monoclinic Mg2Al3InO8 [Cm]; MACE-MPA-0 (machine-learned potential); cell volume: 268.3 Å³; number of atoms in the cell: 28